Q: What does r²SCAN+D3(BJ) give for NiNb2S4Se2 (C2/m, No. 12) (under +1.2% shear between [001] and [010])?
A: The average nearest-neighbor distance is 2.341 Å, the shortest center-to-vertex distance in the S coordination polyhedron is 2.173 Å and the longest S bond length in the first coordination shell is 2.599 Å.

Task: estimate the r2SCAN result for zinc-blende BeS (+3% (001) biaxial strain, out-of-plane dimension fixed).
Answer: average nearest-neighbor distance 2.152 Å, shortest center-to-vertex distance in the Be coordination polyhedron 2.152 Å and longest Be bond length in the first coordination shell 2.152 Å

Q: What does r2SCAN give for the (100) facet of La-Ag-Ga-Al compound LaAgGa2Al (I-4m2, No. 119) (4.3 Å thick film)?
A: The average nearest-neighbor distance is 2.677 Å, the film thickness (nucleus to nucleus) is 2.653 Å and the shortest interatomic distance d_min is 2.520 Å.